tetragonal bismuth oxychloride [P4/nmm], scheme: MBD-FI, parts: layers by HSE06+TS (on r2SCAN+rVV10's structures) -> interlayer binding energy at the HSE06+TS level 17.2 meV/Å²
monoclinic PtCr2O8 [C2/m], scheme: MBD-FI, parts: layers by HSE06+TS (on r2SCAN+rVV10's structures) -> interlayer binding energy at the HSE06+TS level 20.2 meV/Å²